WMoS₂Te₂, 2D sheet by HSE06@PBE (remark: doubtful) → ionization potential (IP) 5.95 eV
Cd₃Hg₂S₃Se₂ (No. 160), (112̄0) slab, film 8.6 angstroms in thickness by r2SCAN → surface ionization potential (IP) 5.90 eV